With PET-OMat-S (machine-learned potential), we obtain for α-Nb2C (Pnma, #62) a unit cell volume (Z = 4) of 171.3 Å³.

With PBEsol, we obtain for the cesium potassium silver fluoride Cs3KAg4F12 (P422, #89) a volume of the conventional unit cell of 337.8 Å³ and a number of formula units Z of 1.

Calculations on the lithium scandium titanium oxide LiScTiO4 (Ima2, #46) with r2SCAN yield a cell volume (Z = 4) of 317.0 Å³ and a volume per atom of 11.32 Å³.

Calculations on the rubidium indium vanadium oxide Rb2In2V2O7 (P-31m, #162) with PBE+U yield a conventional cell volume of 193.0 Å³ and a number of formula units Z of 1.

Calculations on Au2SbSe (Cm) with HSE06 yield a unit cell volume of 174.7 Å³, a number of atoms in the cell of 8 and a volume per atom of 21.84 Å³.

Calculations on the zirconium sulfide ZrS2 (P42/nmc, #137) with PBE yield a volume of the unit cell of 125.4 Å³ and a number of formula units Z of 2.

With r2SCAN, we obtain for the aluminum chromium titanium nitride AlCr2TiN4 (P3m1, #156) a cell volume (Z = 2) of 152.5 Å³ and a volume per atom of 9.530 Å³.

Calculations on the tin lead selenide SnPb2Se3 (P-3m1, #164) with PBEsol yield a volume of the unit cell (Z = 1) of 166.2 Å³.

Calculations on CsSnBi (Pnma) with r2SCAN yield a unit cell volume of 1156 Å³ and a number of formula units Z of 8.

With r2SCAN, we obtain for the strontium iridium telluride SrIr3Te6 (P-31m, #162) a unit-cell volume (Z = 1) of 303.7 Å³ and a volume per atom of 30.37 Å³.

Calculations on the cerium zirconium oxide CeZr3O8 (Pm-3m, #221) with PBEsol yield a cell volume V (12 atoms) of 136.5 Å³ and a volume per atom of 11.37 Å³.

Calculations on Cr2GeC MAX phase (P63/mmc, #194) with r2SCAN yield a volume of the unit cell of 95.36 Å³ and a number of formula units Z of 2.

Calculations on Dy2Sn2O7 (Fd-3m) with r2SCAN yield a unit cell volume (88 atoms) of 1120 Å³ and a volume per atom of 12.73 Å³.

With LDA, we obtain for CuPt-ordered GaInSb2 a unit cell volume (hexagonal axes) of 367.2 Å³, a number of atoms in the cell of 12 and a volume per atom of 30.60 Å³.

With MACE-MPA-0 (machine-learned potential), we obtain for CsSbN2 (Fd-3m) a cell volume (32 atoms) of 721.8 Å³.

Calculations on intermetallic LaPtZn2 (R3m, #160) with vdW-DF-C09 yield a unit-cell volume (hexagonal axes, 12 atoms) of 243.9 Å³ and a volume per atom of 20.33 Å³.